formula & space group & system & theory & result \\
\hline
Ca$_2$HfS$_4$ & I4/mmm & - & LDA & lowest ω$_{opt}$(Γ) (< 0 if imaginary) -109.3 cm⁻¹ \\
Ti3Sn & Cmcm & -3% biaxial strain in the (001) plane & HSE06 & average volume per atom 17 Å³/atom \\